Simulation summary

With r²SCAN, we obtain for MgTaN2 (magnesium tantalum nitride) [#141] a volume of the unit cell of 162.6 Å³ and a number of formula units Z of 4.

With r²SCAN, we obtain for Zn3FeO4 (zinc iron oxide) [#121] a cell volume V of 191.2 Å³ and a number of atoms in the cell of 16.

With PET-OMat-S (machine-learned potential), we obtain for ThAsS [#129] a cell volume (6 atoms) of 135.2 Å³.

With r²SCAN+rVV10, we obtain for As2S3 [I213] a volume of the conventional unit cell of 835.4 Å³ and a number of atoms in the cell of 20.

With r²SCAN, we obtain for niobium a cell volume V (2 atoms) of 36.09 Å³ and a volume per atom of 18.04 Å³.

Calculations on iridium with PBEsol yield a unit cell volume (4 atoms) of 56.37 Å³.

Calculations on In2BP2As [#44] with PBEsol yield a unit cell volume (12 atoms) of 249.2 Å³ and a volume per atom of 20.77 Å³.

Calculations on KNi2In9 [P6/mmm] with r²SCAN yield a unit-cell volume of 287.0 Å³ and a number of atoms in the cell of 12.